Calculated properties

Ti3O5 [No. 12]; r2SCAN+U; unit-cell volume 359.7 Å³; number of atoms in the cell 32
RbKTe3 [No. 36]; DFT-PBEsol; unit cell volume (20 atoms) 753.9 Å³; volume per atom 37.70 Å³